Calculated properties

When GaIrRuTa in I-4m2 is calculated with r²SCAN, the cell volume (Z = 2) is 118.7 Å³.
We ran r²SCAN on Sn8AuPt in C222 and found that its cell volume is 495.2 Å³ and its number of formula units Z is 2.
We ran r²SCAN on In4SbAs3Si4S4 in R3m and found that its cell volume (hexagonal axes) is 1201 Å³ and its number of formula units Z is 3.
When Ca8SnGeP2 in I4/mmm is calculated with MS-PBEl, the cell volume is 737.3 Å³, the number of formula units Z is 2 and the volume per atom is 30.72 Å³.
We ran r2SCAN+D3(BJ) on Ta3S2 in I4/mmm and found that its cell volume (Z = 2) is 169.7 Å³ and its volume per atom is 16.97 Å³.
When CuZr4Sc in P4/mmm is calculated with rVV10, the cell volume (6 atoms) is 130.2 Å³.
We ran PBEsol on Sn2Zr6C in Fm-3m and found that its cell volume (Z = 4) is 715.7 Å³.
We ran r²SCAN on BiCu3Ni2 in P4/nmm and found that its cell volume (12 atoms) is 177.8 Å³.
When wurtzite copper hydride is calculated with LDA, the cell volume is 29.95 Å³ and the number of atoms in the cell is 4.
We ran r²SCAN on Sc2YSi4 in Immm and found that its cell volume is 257.9 Å³ and its number of atoms in the cell is 14.
We ran PBEsol on Ni2RhNb in Pmmn and found that its cell volume (Z = 2) is 101.7 Å³ and its volume per atom is 12.72 Å³.
We ran r2SCAN+rVV10 on InScMgS4 in Imma and found that its cell volume (28 atoms) is 613.2 Å³.